With DFT-r2SCAN, we obtain for Co7Pd (Fm-3m) a CIELAB lightness L* of 82, a CIELAB red-green coordinate a* of 2, a colour coordinate b* of -2 and a chroma (C*ab) of 3.